NaK3Se2 (Ibam) was studied in r²SCAN+rVV10, where its energy above the convex hull equals 41 meV per atom, its crystal binding energy relative to isolated atoms equals 2.81 eV per atom and its density equals 2.58 g/cm³.
Within r²SCAN+U, SrIn2UBr8 (P-1) is found to have an energy above the convex hull of 69 meV per atom and a density of 4.24 g/cm³.
Cu2F5 (P-1) was studied in r2SCAN meta-GGA, where its energy above the convex hull equals 17 meV per atom, its crystal binding energy relative to isolated atoms equals 3.46 eV per atom and its density equals 4.49 g/cm³.
Within r²SCAN+rVV10, Mo2WS6 (P3m1) is found to have an energy above the convex hull of 8 meV per atom, a crystal binding energy relative to isolated atoms of 5.28 eV per atom, a density of 5.62 g/cm³ and an energy of formation including the spin-orbit interaction of -0.949 eV per atom.
CeClF2 (Cmcm) was studied in r²SCAN+U, where its energy above the convex hull equals 8 meV per atom and its density equals 4.85 g/cm³.
Within r²SCAN+rVV10, KTl4I5 (Immm) is found to have an energy above the convex hull of 17 meV per atom, a crystal binding energy relative to isolated atoms of 2.66 eV per atom, a density of 5.86 g/cm³ and an energy of formation including the spin-orbit interaction of -0.831 eV per atom.
Within r²SCAN+rVV10, C12H6F4 (P-1) is found to have an energy above the convex hull of 440 meV per atom, a crystal binding energy relative to isolated atoms of 5.20 eV per atom and a density of 1.67 g/cm³.
C12H18N6O (C2/c) was studied in r²SCAN+rVV10, where its energy above the convex hull equals 199 meV per atom, its crystal binding energy relative to isolated atoms equals 4.60 eV per atom and its density equals 1.36 g/cm³.
Rb2GeO2Se (C2/m) was studied in r²SCAN+rVV10, where its energy above the convex hull equals 51 meV per atom, its crystal binding energy relative to isolated atoms equals 3.97 eV per atom and its density equals 3.97 g/cm³.
Within r²SCAN+rVV10, In2NaKBr4 (P2/m) is found to have an energy above the convex hull of 60 meV per atom, a crystal binding energy relative to isolated atoms of 2.91 eV per atom and a density of 3.85 g/cm³.
C4H6MnN6O3 (P21/c) was studied in r²SCAN+rVV10, where its energy above the convex hull equals 230 meV per atom, its crystal binding energy relative to isolated atoms equals 4.67 eV per atom and its density equals 1.85 g/cm³.
GdBrF2 (R-3m) was studied in r²SCAN+rVV10, where its energy above the convex hull equals 0.0 meV per atom, its crystal binding energy relative to isolated atoms equals 5.59 eV per atom and its density equals 6.34 g/cm³.
Within r²SCAN+U, Co4ZnCu3O12 (Im-3) (remark: One compound that might be among its lowest competing phases, Cu5Co19O32 (structure by analogy, space group R3m, with 56 atoms in its primitive cell), went uncalculated, so the energy above the hull may be too low) is found to have an energy above the convex hull of 134 meV per atom.
Within r2SCAN meta-GGA, palladium difluoride (PdF2) (Pbca) is found to have an energy above the convex hull of 54 meV per atom, a crystal binding energy relative to isolated atoms of 3.31 eV per atom and a density of 5.74 g/cm³. As measured, PdF2 (phase not stated) has a cohesive energy of 3.46 eV per atom (heats of formation). As measured, PdF2 (tetragonal, P42/mnm) has a density of 5.76 g/cm³ (298 K).
K5RbH6 (C2/m) was studied in r2SCAN meta-GGA, where its energy above the convex hull equals 3 meV per atom, its crystal binding energy relative to isolated atoms equals 1.87 eV per atom and its density equals 1.70 g/cm³.
Within r²SCAN+rVV10, MnZn2K2Te4 (C2/m) is found to have an energy above the convex hull of 41 meV per atom, a crystal binding energy relative to isolated atoms of 2.87 eV per atom, a density of 4.79 g/cm³ and an energy of formation including the spin-orbit interaction of -0.786 eV per atom.